DFT results

## tetragonal K3SeO4F in I4/mcm, No. 140
r²SCAN results
energy separation ΔE to the next valence band: 0.00 eV

## HfAu4 in Pnma
r²SCAN results
remark: metallic, and in good metals electrons carry most of the heat
Pugh's ratio B/G: 3.50
speed of sound (longitudinal): 3.54 km s⁻¹
transverse speed of sound: 1.61 km s⁻¹
average sound speed v_avg: 1.81 km s⁻¹
Θ_D: 207 K
minimum lattice contribution to the thermal conductivity: 0.55 W/mK

## tetragonal SnMg2Ba2Si in P4mm, No. 99
HSE06 results
theoretical fundamental gap including spin–orbit effects: 0.00 eV

## Rb2GeS3 in C2/m, interstitial H, in the growth that favours it most
r2SCAN+rVV10 with HSE06 band edges results
defect formation energy with E_F halfway between the VBM and CBM: 1.30 eV

## monoclinic CuLiO2 in C2/m, No. 12, for T = 300 K
r²SCAN results
lattice thermal conductivity (κ_l) along [100]: 5.6 W/mK
b-axis lattice thermal conductivity: 34 W/mK
c-axis phonon thermal conductivity k_ph: 7.6 W/mK

## orthorhombic PdBa3O4 in Pmmm, No. 47
the Bethe-Salpeter equation (on r2SCAN's bands) results
E_b^BSE (lowest singlet exciton): 0.551 eV
energy of the lowest singlet exciton relative to the lowest triplet: 334.8 meV
energy spacing from the lowest singlet exciton (S_1) to the first nondark one: 551 meV

## UBi2 in P4/nmm
PBEsol results
remark: not the ground state
ΔE_f: 0.1 eV atom⁻¹
observed: formation enthalpy = -102 kJ/mol (298 K)

## glassy HfO2-La2O3-SiO2-Al2O3 (16.3 mol% SiO2, 13.4 mol% La2O3 and 2.9 mol% Al2O3, balance HfO2)
r2SCAN+rVV10 results
remark: a learned potential made the glass
Cahill minimum lattice thermal conductivity at 300 K: 0.83 W/mK
Cahill-Pohl minimum thermal conductivity at high temperature: 0.91 W/mK
compressional wave velocity: 4.52 km s⁻¹
shear wave velocity: 2.34 km s⁻¹

## RuSi in P21/c, on the lattice of CoSi
HSE06 results
density of electronic states g(E) within roughly 0.2 eV on either side of the Fermi level: 0.224 states/eV per atom

## tetragonal molybdenum disilicide (101) grown on monoclinic Cu6Sn5(001)
r2SCAN+rVV10 results
work per unit area to separate the interface into two free surfaces: 2.30 J/m^2
shortest nearest-neighbour distance across the interface: 2.33 Å
ΔΦ (MoSi2 relative to Cu6Sn5): 0.68 eV

## diamond(110)–ScAu interface
r2SCAN with HSE06 band edges results
remark: this method failed its lab check
barrier height Φ_Bn: 4.32 eV
barrier height Φ_Bp: 0.97 eV

## inverse spinel Fe2CuO4 in Imma, No. 74
HSE06 results
high-frequency dielectric constant ε_∞: 5.45
index of refraction (n): 2.34
refractive index anisotropy (Δn): 0.155
sub-bandgap reflectance: 0.160
electronic part of the polarisability (α_el): 10.6 Å³ per formula unit

## cubic zirconia(110)/cubic potassium iodide (100) heterostructure, lattice match 2
r2SCAN+rVV10 with HSE06 band edges results
valence-band edge of ZrO2 above that of KI: -1.13 eV
conduction-band edge of ZrO2 above that of KI: -0.850 eV

## tetragonal Zn2CdMgSe4 in I-42m, No. 121
r2SCAN+rVV10 results
bulk modulus: 59 GPa

## tetragonal MnMoLaSi2 in I-4m2, No. 119
r²SCAN results
mean atomic volume: 19 Å³ per atom

## monoclinic RuCoSr3O6 in C2/c, No. 15, neutral strontium-site vacancy (V_Sr), 4e site (0, 0.11, 0.25), under Sr-rich conditions
r2SCAN+U results
ΔE_f: 5.7 eV

## Ba2ZrSnO6 in Fm-3m
LDA results
remark: doubtful: the cell and its end members may not have kept one structure
enthalpy of mixing ΔH_mix from the Pm-3m end members BaSnO3 and BaZrO3: -30.37 meV per atom

## SiAsSe in Pnna
r2SCAN+rVV10 shifted to the HSE06 gap results
refractive index for 589 nm light polarised parallel to the a-axis: 3.13
refractive index along the b axis at 589 nm: 3.16
index of refraction along c at a wavelength of 589 nm: 2.87

## MgRuSbO6 in P42nm
r²SCAN results
298 K rms displacement ⟨u_c²⟩^(1/2) of oxygen atoms: 0.064 Å
root-mean-square displacement of oxygen perpendicular to the c axis at 298 K: 0.077 Å

## orthorhombic VAgRb2S4 in Fddd, No. 70
r2SCAN+rVV10 results
largest phonon frequency in the Brillouin zone: 482 cm-1
phonon band center: 182 cm-1
Θ_D from the first moment of the phonon DOS: 349 K
largest gap in the vibrational density of states (VDOS): 108 cm-1
zero-point vibrational energy (ZPVE): 33.8 meV per atom
specific heat at constant volume at 298 K: 0.398 kJ/(kg K)

## orthorhombic AlY3Se6 in Cmc2_1, No. 36
r2SCAN and r2SCAN+rVV10 results
remark: signs depend on the cell's orientation
r33^el: 1.05 pm/V
r23^el: -0.78 pm/V
r42^el: -0.76 pm/V
r51^el: -0.64 pm/V
r13^el: -0.63 pm/V

## BaSr4Ca in C2/m
r²SCAN results
remark: metallic, and in good metals electrons carry most of the heat
Pugh's ratio B/G: 1.88
speed of sound (longitudinal): 2.80 km s⁻¹
transverse speed of sound: 1.56 km s⁻¹
average sound speed v_avg: 1.74 km s⁻¹
Θ_D: 135 K
minimum lattice contribution to the thermal conductivity: 0.22 W/mK

## indium phosphide–InAlAs (In content 50%) heterointerface (substrate: In0.5Al0.5As(001))
HSE06+SOC results
conduction-band edge of In0.5Al0.5As above that of InP: 0.222 eV
valence-band edge of InP above that of In0.5Al0.5As: -0.167 eV
theoretical E_g(InP): 1.389 eV
theoretical E_g(In0.5Al0.5As): 1.444 eV

## hexagonal SrP in P-62m, No. 189
r2SCAN+rVV10 results
occupation n_3p per P atom: 4.5
occupied P 3p band center relative to the valence band maximum: -2.14 eV